First-principles data

formula & symmetry & method & remark & result \\
\hline
Ba$_{3}$O$_{11}$Te$_{4}$ & P$\bar{1}$ & HSE & - & unit cell volume 686.2 Å³; number of formula units Z 2 \\
AlBeLiO$_{3}$ & R3m & r²SCAN & - & cell volume V (hexagonal axes) 137.5 Å³; number of atoms in the cell 18 \\
LaP$_{2}$Ru$_{2}$ & I4/mmm & GGA-PBEsol & - & cell volume V (10 atoms) 170.6 Å³ \\
lithium orthoantimonate & P$\bar{4}$3n & HSE & - & unit cell volume 176.0 Å³; number of atoms in the cell 16 \\
Ni3In2 & Fddd & SevenNet-l3i5 (machine-learned potential) & - & cell volume (Z = 8) 611.2 Å³ \\
SnGeS4 & P-42c & PET-OMat-S (machine-learned potential) & - & volume of the unit cell 319.3 Å³; number of formula units Z 2; volume per atom 26.61 Å³ \\
CuTi & Pmma & MACE-MPA-0 (machine-learned potential) & - & volume of the unit cell 57.63 Å³; number of formula units Z 2; volume per atom 14.41 Å³ \\
Ca2Ir2Al & Immm & r²SCAN & - & volume of the unit cell 204.2 Å³; number of formula units Z 2 \\
AgCuS$_{3}$Sc$_{2}$Te & Cm & HSE & - & unit cell volume (Z = 2) 395.8 Å³ \\
ordered PbS$_{0.5}$Se$_{0.5}$ & P4/mmm & SCAN & - & cell volume 111.1 Å³; number of atoms in the cell 4 \\
Hf3Fe & Pm-3n & r2SCAN+rVV10 & not the ground state & unit cell volume (8 atoms) 154.2 Å³ \\
GeSiO4 & P21 & PET-OMat-S+D3(BJ) (machine-learned potential) & - & unit-cell volume (12 atoms) 169.6 Å³; volume per atom 14.13 Å³ \\
Cu$_{2}$GeO$_{4}$Sr & P3$_{2}$21 & r²SCAN & - & volume of the unit cell (Z = 3) 310.0 Å³ \\
GeO$_{7}$Sb$_{2}$ & C2/c & r2SCAN+rVV10 & - & unit cell volume 1717 Å³; number of formula units Z 16 \\
KLaS2 & R-3m & revTPSS & - & unit cell volume (hexagonal axes) 350.8 Å³; number of atoms in the cell 12 \\
IrTa$_{7}$ & Pm$\bar{3}$ & HSE & - & unit cell volume 140.3 Å³; number of formula units Z 1 \\
chalcopyrite silver gallium ditelluride & - & GGA-PBEsol & - & unit-cell volume (Z = 4) 477.1 Å³ \\
LuNa$_{2}$S$_{2}$ & P$\bar{3}$m1 & vdW-DF-cx & - & volume of the unit cell (Z = 1) 127.6 Å³ \\
ordered Cs$_{2}$Sn$_{0.5}$Ge$_{0.5}$I$_{6}$ & R$\bar{3}$m & PET-OMAD-S (machine-learned potential) & - & cell volume (hexagonal axes, 54 atoms) 2231 Å³; volume per atom 41.31 Å³ \\
LuO$_{3}$Tm & R32 & GGA-PBEsol & - & unit cell volume (hexagonal axes, Z = 6) 403.8 Å³; volume per atom 13.46 Å³ \\
Ca$_{2}$Ge$_{2}$Ni & C2/m & r²SCAN & - & cell volume V 413.2 Å³; number of formula units Z 4 \\
Ba$_{2}$CrKTe$_{5}$ & Cmcm & r2SCAN+rVV10 & - & unit cell volume 1209 Å³; number of atoms in the cell 36 \\
BiCoLa$_{4}$Sb & Amm2 & HSE & - & conventional cell volume 421.5 Å³; number of atoms in the cell 14 \\
AlAs$_{3}$B$_{2}$ & I$\bar{4}$m2 & PET-OMat-S (machine-learned potential) & - & volume of the unit cell (12 atoms) 203.0 Å³ \\